Simulation summary

Formula; Space group; Method; Result
LiScS2; P3m1; PBE+D3(BJ); "unit cell volume 243.9 Å³; number of formula units Z 3"
Dy2CF2; P4/nmm; r2SCAN+rVV10; "unit cell volume 136.7 Å³; number of atoms in the cell 10; volume per atom 13.67 Å³"
ThTlTe2Br; P21/m, monoclinic; HSE06; "volume of the conventional unit cell 408.2 Å³; number of formula units Z 2"
Nb2WTiC4; Cm, monoclinic; r2SCAN; cell volume V (Z = 2) 177.5 Å³
SnCdTe2; P4/mmm; PET-OMAD-S (machine-learned potential); "volume of the conventional unit cell 114.9 Å³; number of atoms in the cell 4; volume per atom 28.72 Å³"
Zn4SeTe3; R3m, rhombohedral; LDA; "unit cell volume (hexagonal axes) 622.7 Å³; number of formula units Z 3"
CrNi6Zn; P4/mmm, tetragonal; r2SCAN; "unit cell volume 87.52 Å³; number of formula units Z 1"
Fe6B5C; Amm2; r2SCAN; "conventional cell volume 194.2 Å³; number of formula units Z 2"
ordered Cd0.4Zn0.6Se0.2Te0.8; R3m, rhombohedral; PET-MAD-S 1.6+D3(BJ) (machine-learned potential); "unit-cell volume (hexagonal axes, 30 atoms) 879.1 Å³; volume per atom 29.30 Å³"
CSe2; C2221; r2SCAN; cell volume (24 atoms) 503.6 Å³
IrRuNi4Al6; I4mm; HSE06; "cell volume V 295.5 Å³; number of atoms in the cell 24"
HgZn3S2Te2; Cm; SevenNet-l3i5 (machine-learned potential); unit-cell volume (16 atoms) 423.5 Å³
HgHf4N3; P63/mmc, hexagonal; r2SCAN; "conventional cell volume (Z = 2) 224.5 Å³; volume per atom 14.03 Å³"
MgHg3O4; P3m1; MACE-MPA-0 (machine-learned potential); "cell volume V 134.4 Å³; number of atoms in the cell 8"
TaWTi2C4; R3m, rhombohedral; PBEsol; "unit cell volume (hexagonal axes) 245.9 Å³; number of atoms in the cell 24"
MnFeB3; Cmcm, orthorhombic; r2SCAN; unit-cell volume (20 atoms) 155.2 Å³
Sc2In2GaN5; R3m, rhombohedral; PET-OMat-S (machine-learned potential); "unit cell volume (hexagonal axes) 353.4 Å³; number of formula units Z 3; volume per atom 11.78 Å³"
ThRu3; Pmma; r2SCAN; "conventional cell volume (Z = 4) 288.6 Å³; volume per atom 18.04 Å³"
M'-type gadolinium tantalate; -; r2SCANh; "unit cell volume (12 atoms) 150.9 Å³; volume per atom 12.58 Å³"
MoAl5; P6322, hexagonal; PBE; cell volume V (Z = 2) 186.0 Å³
ordered Ga0.25Al0.75N; P-4m2, tetragonal; PBE+D3(BJ); "cell volume 85.76 Å³; number of atoms in the cell 8"
Ca3CdO4; Pm-3m, cubic; PBEsol; volume of the unit cell (Z = 1) 107.5 Å³
Ru2TiIn; Fm-3m; r2SCAN; cell volume (Z = 4) 246.4 Å³
Zr2Nb2WRe; C2/m; PBE; "cell volume 230.8 Å³; number of formula units Z 2"
Pb2HgSeTe2; Imm2, orthorhombic; vdW-DF-cx; "unit cell volume 364.3 Å³; number of formula units Z 2"
boron antimonide (BSb); F-43m, cubic; PET-OMAD-S (machine-learned potential); conventional cell volume (8 atoms) 142.5 Å³
CrO(PO4); P4/n, tetragonal; r2SCAN+U+rVV10; "cell volume (Z = 2) 152.5 Å³; volume per atom 10.89 Å³"
CaAu12Pb3Bi2; P3m1, trigonal; r2SCAN; "unit cell volume (Z = 1) 387.5 Å³; volume per atom 21.53 Å³"
HfSnO4; Cm, monoclinic; r2SCAN; volume of the conventional unit cell (Z = 4) 343.2 Å³
PbSi2CGe2; P3m1, trigonal; PBEsol; unit cell volume (6 atoms) 109.0 Å³
ordered Mg0.4Cd0.6Te; R-3m, rhombohedral; LDA; "volume of the unit cell (hexagonal axes) 792.1 Å³; number of atoms in the cell 30"
LiPdGa2; Fm-3m, cubic; PBEsol; cell volume V (Z = 4) 226.4 Å³